First-principles data

According to DFT (r2SCAN), SrTa2F11 (Ibam) has a states at Fermi level with spin-orbit coupling of 0.07 per eV per atom. According to DFT (r2SCAN), Mn3FePt12 (P4/mmm) has a states at Fermi level with spin-orbit coupling of 0.73 per eV per atom and a cohesive energy with spin-orbit coupling of 5.19 eV/atom. At the DFT (r2SCAN) level, Ba2Au6GaAl (C2/m) shows a states at Fermi level with spin-orbit coupling of 0.34 per eV per atom. At the r2SCAN+rVV10 level, IrNb3S8 (C2/c) shows a states at Fermi level with spin-orbit coupling of 0.34 per eV per atom and a cohesive energy with spin-orbit coupling of 5.29 eV/atom. According to DFT (r2SCAN), Ag7Au4Sb (C2/m) has a states at Fermi level with spin-orbit coupling of 0.26 per eV per atom. According to DFT (r2SCAN), SrCuOsO5 (C2/c) has a states at Fermi level with spin-orbit coupling of 0.32 per eV per atom. At the DFT (r2SCAN) level, La2Pt3InSi4 (P-4m2) shows a states at Fermi level with spin-orbit coupling of 0.30 per eV per atom. At the DFT (r2SCAN) level, Hf2FeP2 (P63/mmc) shows a states at Fermi level with spin-orbit coupling of 0.49 per eV per atom and a cohesive energy with spin-orbit coupling of 5.70 eV/atom.